Compound; Space group; System; Functional; Remark; Result
rhombohedral BaTiO3; -; carbon incorporated on the oxygen sublattice; r2SCAN with HSE06 band edges; -; "charge-state transition level (1−/2−) referenced to the VBM 2.69 eV; charge-state transition level (1−/2−) under the CBM 1.27 eV"
ZrRu3C; Pm-3m, #221; electrons in the conduction band; HSE06+SOC; -; "peak thermoelectric power factor per relaxation time at 300 K 0.0088 ×10¹⁰ W/(m K² s); peak thermoelectric power factor per relaxation time at 600 K 0.018 ×10¹⁰ W/(m K² s); peak thermoelectric power factor per relaxation time at 900 K 0.013 ×10¹⁰ W/(m K² s)"
HfPd4Zn2Ga; P4/mmm, #123; -; r²SCAN; -; ρλ along the worst axis 16.1 ×10⁻¹⁶ Ω m²
cubic diamond (C); -; divacancy; r²SCAN; -; "pairing energy ((V_C–V_C)²⁺ formed from V_C¹⁺ + V_C¹⁺, positive if bound) 3.17 eV; pairing energy ((V_C–V_C)¹⁺ formed from V_C⁰ + V_C¹⁺, positive if bound) 3.72 eV; pairing energy ((V_C–V_C)⁰ formed from V_C⁰ + V_C⁰, positive if bound) 3.46 eV; pairing energy ((V_C–V_C)¹⁻ formed from V_C¹⁻ + V_C⁰, positive if bound) 3.43 eV; pairing energy ((V_C–V_C)²⁻ formed from V_C¹⁻ + V_C¹⁻, positive if bound) 2.63 eV"
cobalt distannide (101) [I4/mcm]/Ba2ZrO4 (001) [I4/mmm] interface; -; -; r2SCAN+rVV10 with HSE06 band edges; this method failed a lab check: a barrier's change between two metals on one substrate; "n-SBH 1.66 eV; p-SBH 2.95 eV"
Cs2ThCl6; Fm-3m, #225; rubidium incorporated on the cesium sublattice, 1 in 8; r²SCAN; -; substitution energy E_sub 0.29 eV
MnPd6Pt5; Cmmm, #65; -; r²SCAN; -; "second-order elastic constant C44 90.3 GPa; second-order elastic constant C55 88.7 GPa; second-order elastic constant C66 94.8 GPa"
Lu5Mg24; I-43m, #217; -; r²SCAN; -; "orbital-resolved DOS at E_F for Lu 5d (eV⁻¹ per Lu atom) 1.61; orbital-resolved DOS at E_F for Lu 4f (eV⁻¹ per Lu atom) 0.001"
C12H24MnN10O10; P-1, #2; -; r2SCAN+rVV10; -; on-site magnetic moment m_Mn 4.25 μ_B
MnBi2Se4; I41/amd; neutral Se vacancy, 28-atom cell; PBEsol; -; "total magnetic moment per cell 0.084 μ_B; maximum spin magnetic moment on a single atom 4.168 μ_B"
ZrVN2; P3m1; -; PET-OMAD-S (machine-learned potential); -; bulk modulus B 262 GPa
Zr2Ni; Pnma, #62; -; r²SCAN; -; "ε_2 at 0.5 eV excluding the intraband (Drude) term 63; ε_2 at 0.75 eV excluding the intraband (Drude) term 43; ε_2 at 1 eV excluding the intraband (Drude) term 36; ε_2 at 1.25 eV excluding the intraband (Drude) term 33; ε_2 at 1.5 eV excluding the intraband (Drude) term 25; ε_2 at 2 eV excluding the intraband (Drude) term 20"